Simulation summary

Task: estimate the DFT-r2SCAN result for ZrCr5P3 [P2_1/m].
Answer: bulk elastic modulus 113 GPa

Task: estimate the vdW-DF2 result for TiTa2VS8 [P2/m].
Answer: computed band gap Eg 0.00 eV

Task: estimate the DFT-r2SCAN result for Na2CuSi4O10 [P-1].
Answer: bulk elastic modulus 58 GPa

Q: What does r2SCAN with HSE06 band edges give for a Se_{O} center in ThOSe (thorium oxyselenide) [P4/nmm] (under the most favorable growth conditions for the defect)?
A: The formation energy (EF = Eg/2) is 2.61 eV.